First-principles data

Compound & Space group & Method & Result \\
\hline
crednerite MnCuO2 & - & r2SCAN+U & unit cell volume (8 atoms) 92.64 Å³ \\
PH5Cl4 & Cm, No. 8 & r2SCAN+D4 & unit cell volume 354.8 Å³; number of atoms in the cell 20 \\